| crystal | symmetry | system | theory | maximum distance from Hg to its first-shell neighbors [Å] | relative change in the (001) interplanar spacing [%] |
|---|---|---|---|---|---|
| Ag2HgGeS3Te | Cm | +3% biaxial strain in the (001) plane | DFT (r2SCAN) | 2.777 | -3.995 |